compound & space group & theory & bulk modulus [GPa] \\
\hline
Ti₄TaGe₃ & #140 & DFT (r2SCAN) & 151 \\
Ta2CuAl3 & P63/mmc & DFT (r2SCAN) & 175 \\
YCuGa3 & I-4m2 & DFT (r2SCAN) & 96 \\
KCuZrSe₃ & #63 & DFT (r2SCAN) & 37 \\